We ran r2SCAN on KPrF4 [Pnma, no. 62] (T = 600 K) and found that its lattice thermal conductivity along the a axis is 1.4 W/(m·K), its lattice contribution to the b-axis thermal conductivity is 2.0 W/(m·K) and its lattice thermal conductivity κl in the c direction is 0.97 W/(m·K). When TiFeRh4Zn2 [P4/mmm, no. 123] is calculated with r2SCAN, the Ti-3d N(EF) per eV per Ti atom is 0.25, the Fe-3d N(EF) per eV per Fe atom is 0.14, the Rh-4d N(EF) per eV per Rh atom is 0.15 and the Zn-3d N(EF) per eV per Zn atom is 0.007. We ran HSE06 with spin–orbit coupling on LaCuSi [P63/mmc] and found that its carrier concentration n = p in the undoped material at room temperature is 8.5e+20 per cm³, its carrier concentration n = p in the undoped material at 600 K is 9e+20 per cm³ and its carrier concentration n = p in the undoped material at 900 K is 1e+21 per cm³. When Sr2FeGaO5 [Cmc21, no. 36] is calculated with r2SCAN+U, the elastic constant C44 is 61.9 GPa, the elastic constant C55 is 58.0 GPa and the elastic constant C66 is 67.9 GPa. We ran r2SCAN on Sc8NiZn2 [C2/m] and found that its Sc-3d N(EF) per eV per Sc atom is 0.69, its Ni-3d N(EF) per eV per Ni atom is 0.37 and its Zn-3d N(EF) per eV per Zn atom is 0.016. When LaZrBi3 [Pbcm, no. 57] is calculated with r2SCAN+rVV10, the La 5d PDOS per atom integrated over occupied states is 2.1, the La 4f PDOS per atom integrated over occupied states is 0.2, the mean energy of the filled lanthanum 4f states measured from the Fermi level is -1.46 eV, the Zr 4d PDOS per atom integrated over occupied states is 3.1, the mean energy of the filled zirconium 4d states measured from the Fermi level is -1.81 eV and the Bi 6s PDOS per atom integrated over occupied states is 1.7. We ran r2SCAN on CsK2SbF6 [R3] and found that its Sb quadrupolar coupling magnitude is 329 MHz and its highest pure quadrupole resonance frequency of antimony is 98.7 MHz. When Ba7Rh(BO3)6 [R-3, no. 148] is calculated with r2SCAN, the elastic constant C11 is 99.8 GPa, the elastic constant C12 is 40.9 GPa, the elastic constant C13 is 59.7 GPa, the elastic constant C33 is 141 GPa, the elastic constant C44 is 31.3 GPa and the elastic constant C14 is -0.9 GPa. When VIr2Pt [Ama2, no. 40] is calculated with r2SCAN, the (ρλ)_max (worst transport axis) is 16.7 ×10⁻¹⁶ Ω m². We ran r2SCAN on Ca2Ag4InSn3 [P-4m2, no. 115] and found that its volume-specific absorption cross-section σ_abs/V of a small sphere in H₂O (400–700 nm) is 22 μm²/μm³ and its volume-specific absorption cross-section σ_abs/V of a small sphere in H₂O (700–1350 nm) is 6.2 μm²/μm³. When RaBrF [P4/nmm, no. 129] is calculated with r2SCAN+rVV10, the effective mass of electrons in the (001) plane is 0.39 m0 and the conduction-band effective mass along c is 0.70 m0. We ran HSE06 on the point defect Li_Zn in zinc telluride and found that its (-1/0) CTL above the VBM is 0.07 eV and its (-1/0) CTL below the CBM is 2.25 eV. As measured, ZnTe (F-43m) has a defect level above the valence band of 0.061 eV (for Li, acceptor, Zn site) and a defect level above the valence band of 60.5 meV, or 0.0605 eV (for Li, acceptor). When Ta5Mo [C2/m, no. 12] is calculated with r2SCAN, the DOS at EF with SOC is 1.07 per eV per atom. When p-type carriers in NaBeAs [P63/mmc, no. 194] is calculated with r2SCAN with spin–orbit coupling, the maximum S²σ/τ at room temperature is 9.6 ×10¹⁰ W/(m K² s), the maximum S²σ/τ at 600 K is 32 ×10¹⁰ W/(m K² s) and the maximum S²σ/τ at 900 K is 62 ×10¹⁰ W/(m K² s). When PbH4 [C2/c] (at 1 GPa) is calculated with GW (G0W0 from r2SCAN), the calculated band gap is 6.3 eV. When C14H15BrO3 [P21, no. 4] is calculated with r2SCAN+rVV10, the average volume per atom is 10 Å^3/atom.